Simulation summary

VS4Br [C2/c]
functional: r2SCAN+rVV10
net magnetic moment μ: 0.0 μ_B/atom